Crystal; Space group; System; Theory; Change in net magnetic moment [μB]
Ca3Ga3TaSi2O14; P321; neutral Si vacancy, Si-rich; r²SCAN; 0.0
CaO8Zn7; No. 156; neutral Zn monovacancy (V_Zn), 3d position, fractional coordinates 0.5, 0.5, 1.0, Zn-rich chemical potential; r²SCAN; 0.0
MgSe2Zn; No. 160; neutral Zn monovacancy (V_Zn), μ_Zn at the Zn-rich limit; r2SCAN+rVV10; 0.0